Simulation summary

formula, space group, theory, remark, hole effective mass m_h* harmonically averaged over directions [m₀]
rock-salt strontium monosulfide, Fm-3m, PBE+SOC, -, 0.541
K₄ZnAs₂, R-3m, LDA, doubtful, 2.143